DFT results

| formula | symmetry | functional | result |
|---|---|---|---|
| BaNaSbSe3 | P21/c | r2SCAN+rVV10 | Na-site Vzz -1.04 ×10²¹ V/m²; electric field gradient asymmetry η at the sodium nucleus 0.76; absolute value of eQV_zz/h at the sodium nucleus 2.61 MHz; highest-frequency Na NQR line 1.42 MHz; Ba-site Vzz -2.42 ×10²¹ V/m²; electric field gradient asymmetry η at the barium nucleus 0.45 |
| Cu2Li7N3 | R-3m | DFT (r2SCAN) | Cu-site Vzz -10.9 ×10²¹ V/m²; electric field gradient asymmetry η at the copper nucleus 0.00; absolute value of eQV_zz/h at the copper nucleus 58.2 MHz; highest-frequency Cu NQR line 29.1 MHz |
| TaGaSr2O6 | I4/m | DFT (r2SCAN) | Sr-site Vzz -2.20 ×10²¹ V/m²; electric field gradient asymmetry η at the strontium nucleus 0.00; absolute value of eQV_zz/h at the strontium nucleus 16.2 MHz; highest-frequency Sr NQR line 2.70 MHz; Ga-site Vzz 0.37 ×10²¹ V/m²; electric field gradient asymmetry η at the gallium nucleus 0.00 |
| PtY2CaO6 | P21/c | DFT (r2SCAN) | Ca-site Vzz -2.30 ×10²¹ V/m²; electric field gradient asymmetry η at the calcium nucleus 0.79; absolute value of eQV_zz/h at the calcium nucleus 2.26 MHz; highest-frequency Ca NQR line 0.453 MHz; Y-site Vzz -10.9 ×10²¹ V/m²; electric field gradient asymmetry η at the yttrium nucleus 0.68 |
| NiAgF3 | R-3 | r2SCAN+U | F-site Vzz -6.51 ×10²¹ V/m²; electric field gradient asymmetry η at the fluorine nucleus 0.25 |
| V2NbSe2S4 | P3m1 | r2SCAN+rVV10 | Nb-site Vzz -7.60 ×10²¹ V/m²; electric field gradient asymmetry η at the niobium nucleus 0.00; absolute value of eQV_zz/h at the niobium nucleus 58.8 MHz; highest-frequency Nb NQR line 9.80 MHz |
| C9H7FeO4 | P-1 | r2SCAN+rVV10 | Fe-site Vzz 8.92 ×10²¹ V/m²; electric field gradient asymmetry η at the iron nucleus 0.93 |
| In2Zn2Mg2Ca | R-3m | DFT (r2SCAN) | Ca-site Vzz -0.12 ×10²¹ V/m²; electric field gradient asymmetry η at the calcium nucleus 0.00; absolute value of eQV_zz/h at the calcium nucleus 0.115 MHz; highest-frequency Ca NQR line 0.025 MHz; Mg-site Vzz -0.28 ×10²¹ V/m²; electric field gradient asymmetry η at the magnesium nucleus 0.00 |